[r²SCAN+U+rVV10] monoclinic KTlMn2Cl6 (space group C2/c, #15): NN Mn–Cl separation = 2.33 Å, NN K–Cl separation = 2.98 Å, NN Tl–Cl separation = 3.10 Å
[r²SCAN+rVV10] monoclinic La4SbAsSe2 (space group P2/m, #10): Fermi-level density of states g(EF) in the presence of SOC = 0.40 per eV per atom